DFT results

At the r2SCAN+rVV10 level, InSn2Br5 (P21/c) shows a unit cell volume of 994.9 Å³ and a number of formula units Z of 4.
According to DFT (PBEsol), ordered AlP0.25As0.5Sb0.25 (R3m, rhombohedral) has a unit cell volume (hexagonal axes, 24 atoms) of 570.4 Å³ and a volume per atom of 23.77 Å³.
At the MACE-MPA-0 (machine-learned potential) level, NiCu3In2 (P-3m1, trigonal) shows a unit cell volume (Z = 1) of 88.82 Å³.
At the DFT (r2SCAN) level, La2Zr2O7 pyrochlore shows a unit cell volume (88 atoms) of 1264 Å³ and a volume per atom of 14.36 Å³.
According to DFT (PBEsol), GaAl3N4 (R-3m, rhombohedral) has a unit cell volume (hexagonal axes) of 205.3 Å³ and a number of formula units Z of 3.
At the DFT (r2SCAN) level, Be4CdSe5 (P3m1, trigonal) shows a unit cell volume of 385.9 Å³, a number of formula units Z of 2 and a volume per atom of 19.29 Å³.
At the vdW-DF3-opt2 level, ZnAsS3 (C2/m) shows a unit cell volume of 414.6 Å³ and a number of formula units Z of 4.
At the r2SCAN+U level, Sr3NiO5 (C2/m, monoclinic) shows a unit cell volume of 564.5 Å³ and a number of atoms in the cell of 36.
According to PET-OMat-S (machine-learned potential), Sc3Ag2In (P4/mmm, tetragonal) has a unit cell volume of 126.8 Å³, a number of atoms in the cell of 6 and a volume per atom of 21.13 Å³.
At the DFT (r2SCAN) level, Sr3MgZr4O12 (P-42m, tetragonal) shows a unit cell volume (20 atoms) of 270.1 Å³.
At the DFT (PBE) level, C14 TiCr2 (P6_3/mmc, hexagonal) shows a unit cell volume of 161.2 Å³ and a number of formula units Z of 4.
According to rVV10, C4H12Si (Pnma, orthorhombic) has a unit cell volume (68 atoms) of 612.7 Å³.